Calculated properties

* Zr3WN6 (No. 36), 300 K: r2SCAN meta-GGA lattice heat conductivity 6.5 W/(m K), isotopically pure lattice thermal conductivity 6.5 W/(m K), lattice thermal conductivity of a polycrystal with 100 nm grains 4.2 W/(m K), lattice thermal diffusivity 2.7 mm²/s, ρc_v 2.43 MJ/(m³ K), heat-capacity-weighted relative anharmonic linewidth (% of phonon frequency) 1.7
* NaLi2Ba3H9 (P-3m1), at 300 K: r2SCAN meta-GGA lattice heat conductivity 3.7 W/(m K), isotopically pure lattice thermal conductivity 3.8 W/(m K), lattice thermal conductivity of a polycrystal with 100 nm grains 2.7 W/(m K), lattice thermal diffusivity 2.0 mm²/s, ρc_v 1.84 MJ/(m³ K), heat-capacity-weighted relative anharmonic linewidth (% of phonon frequency) 4.9
* SrLa2ZrO6 (No. 146), 300 K: r2SCAN meta-GGA phonon thermal conductivity along the a axis 5.1 W/(m K), lattice thermal conductivity κl in the b direction 5.1 W/(m K), lattice thermal conductivity along the c axis 3.6 W/(m K)
* Sr6CuRu2O12 (No. 12), 300 K: r2SCAN meta-GGA phonon thermal conductivity along the a axis 2.0 W/(m K), lattice thermal conductivity κl in the b direction 2.7 W/(m K), lattice thermal conductivity along the c axis 2.6 W/(m K)